Q: What does r2SCAN give for MgPt₂Au₈ [C2/m]?
A: The electric field gradient (EFG) Vzz at magnesium nuclei is 0.14 ×10²¹ V/m², the electric field gradient asymmetry η at the magnesium nucleus is 0.89, the absolute value of eQV_zz/h at the magnesium nucleus is 0.685 MHz and the Mg NQR frequency ν_NQR (highest line) is 0.185 MHz.

Q: What does r2SCAN give for SrHfP2 [R3m]?
A: The total solar absorptance of an opaque surface is 60 %, the T_vis of a 10 nm film is 44 %, the spectral width of the indefinite-permittivity range is 0.05 eV and the mean imaginary part of the interband dielectric function from 800 to 2500 nm is 8.7.

Q: What does r2SCAN+rVV10 give for Bi₃Se₂S₂Cl [C2/m]?
A: The me* is 0.18 m0.

Q: What does r2SCAN shifted to the HSE06 gap give for NaAlAsH [P6₃mc]?
A: The long-wavelength index of refraction is 2.42, the high-frequency relative permittivity is 5.86, the RI at 589 nm is 2.61, the Δn (long-wavelength limit) is 0.301, the Δn at 589 nm is 0.383 and the νd is 10.

Q: What does HSE06 give for Ti5Ru3 [P4/mmm] (+1.6% biaxial strain in the (100) plane)?
A: The density of states N(E) averaged over approximately EF ± 0.2 eV is 0.525 states/eV per atom.

Q: What does r2SCAN give for Cu₅Au₆Zn [Immm]?
A: The g(EF) is 0.28 per eV per atom.

Task: estimate the r2SCAN+rVV10 shifted to the HSE06 gap result for Bi2SeCl2 [C2/m].
Answer: calculated absorption onset energy minus bandgap 0.51 eV, threshold energy for direct absorption of 10 per micrometer 2.33 eV, 589 nm absorption coefficient due to k-conserving transitions 5.1 per μm and photovoltaic efficiency limit of a 0.5 μm film from direct optical transitions 19.5 %

Task: estimate the r2SCAN result for VFe₃Si₂ [P3̄m1].
Answer: plasma frequency ωp 1.24 eV, RMS Fermi velocity 1.53 ×10⁵ m/s, interconnect figure of merit ρλ 56.3 ×10⁻¹⁶ Ω m², minimum plasma frequency 1.21 eV, ωp,max 1.25 eV and ρλ along the most favorable axis 53.4 ×10⁻¹⁶ Ω m²